First-principles data

[DFT-r2SCAN] platinum aluminum silicide (Pt2AlSi) (P21/m): hull distance = 104 meV/atom, cohesive energy of the solid = 5.71 eV atom⁻¹, N(E_F) = 0.30 per eV per atom, unrenormalized Sommerfeld coefficient γ_0 = 2.84 mJ/(mol K²), density = 11.46 g/cm^3, energy of formation including the spin-orbit interaction = -0.784 eV atom⁻¹
[DFT-r2SCAN] Fe-Rh compound Fe2Rh3 (I4/mmm): hull distance = 12 meV/atom, cohesive energy of the solid = 5.31 eV atom⁻¹, N(E_F) = 0.27 per eV per atom, unrenormalized Sommerfeld coefficient γ_0 = 3.25 mJ/(mol K²), density = 10.23 g/cm^3
[DFT-r2SCAN] holmium osmium boride (Ho2OsB6) (Pbam) (remark: 4f levels left out): hull distance = 0.0 meV/atom, N(E_F) = 0.07 per eV per atom, unrenormalized Sommerfeld coefficient γ_0 = 1.44 mJ/(mol K²), density = 10.22 g/cm^3, energy of formation including the spin-orbit interaction = -0.752 eV atom⁻¹
[r2SCAN+U] Mn3Sb(PO4)4 (Cm): hull distance = 69 meV/atom, N(E_F) = 0.12 per eV per atom, unrenormalized Sommerfeld coefficient γ_0 = 7.0 mJ/(mol K²), density = 3.79 g/cm^3
[DFT-r2SCAN] cerium platinum antimonide (CePt5Sb) (P-1): hull distance = 0.0 meV/atom, cohesive energy of the solid = 5.76 eV atom⁻¹, N(E_F) = 0.57 per eV per atom, unrenormalized Sommerfeld coefficient γ_0 = 9.38 mJ/(mol K²), density = 15.81 g/cm^3, energy of formation including the spin-orbit interaction = -0.734 eV atom⁻¹
[DFT-r2SCAN] Y-Cu-Pb compound Y5CuPb3 (P63/mcm): hull distance = 22 meV/atom, cohesive energy of the solid = 4.31 eV atom⁻¹, N(E_F) = 0.67 per eV per atom, unrenormalized Sommerfeld coefficient γ_0 = 14.13 mJ/(mol K²), density = 7.70 g/cm^3, energy of formation including the spin-orbit interaction = -0.665 eV atom⁻¹
[DFT-r2SCAN] Ag-Au-In compound Ag7Au2In2 (C2/m): hull distance = 97 meV/atom, cohesive energy of the solid = 2.90 eV atom⁻¹, N(E_F) = 0.29 per eV per atom, unrenormalized Sommerfeld coefficient γ_0 = 7.5 mJ/(mol K²), density = 10.97 g/cm^3, energy of formation including the spin-orbit interaction = -0.010 eV atom⁻¹
[r2SCAN+rVV10] lanthanum nickel telluride (La2NiTe) (R-3m): hull distance = 105 meV/atom, cohesive energy of the solid = 4.91 eV atom⁻¹, N(E_F) = 0.38 per eV per atom, unrenormalized Sommerfeld coefficient γ_0 = 3.52 mJ/(mol K²), density = 6.55 g/cm^3, energy of formation including the spin-orbit interaction = -0.941 eV atom⁻¹